Computed values

Holes in the valence band of MoSc2O6 (P42/mnm, no. 136) was studied in HSE06 with spin–orbit coupling, where its thermoelectric power at room temperature and a carrier density of 1e+18 cm⁻³ equals 585 μV/K, its thermoelectric power at room temperature and a carrier density of 1e+19 cm⁻³ equals 388 μV/K, its thermoelectric power at room temperature and a carrier density of 1e+20 cm⁻³ equals 198 μV/K and its thermoelectric power at room temperature and a carrier density of 1e+21 cm⁻³ equals 57 μV/K. Negative charge carriers (e⁻) in Bi4AgF13 (I-4, no. 82) was studied in HSE06 with spin–orbit coupling (remark: The electrons are so heavy that they may hop rather than move in bands, which the calculation assumes), where its thermoelectric power at room temperature and a carrier density of 1e+18 cm⁻³ equals -748 μV/K, its thermoelectric power at room temperature and a carrier density of 1e+19 cm⁻³ equals -550 μV/K, its thermoelectric power at room temperature and a carrier density of 1e+20 cm⁻³ equals -351 μV/K and its thermoelectric power at room temperature and a carrier density of 1e+21 cm⁻³ equals -153 μV/K. Holes in the valence band of Mg2C3 (magnesium sesquicarbide) (C2/m, no. 12) was studied in r2SCAN with spin–orbit coupling, where its thermoelectric power at room temperature and a carrier density of 1e+18 cm⁻³ equals 581 μV/K, its thermoelectric power at room temperature and a carrier density of 1e+19 cm⁻³ equals 383 μV/K, its thermoelectric power at room temperature and a carrier density of 1e+20 cm⁻³ equals 190 μV/K and its thermoelectric power at room temperature and a carrier density of 1e+21 cm⁻³ equals 87 μV/K. Within r2SCAN with spin–orbit coupling, negative charge carriers (e⁻) in SnP2O7 (tin(IV) pyrophosphate) (P-1, no. 2) is found to have a thermoelectric power at room temperature and a carrier density of 1e+18 cm⁻³ of -441 μV/K, a thermoelectric power at room temperature and a carrier density of 1e+19 cm⁻³ of -248 μV/K, a thermoelectric power at room temperature and a carrier density of 1e+20 cm⁻³ of -89 μV/K and a thermoelectric power at room temperature and a carrier density of 1e+21 cm⁻³ of -19 μV/K.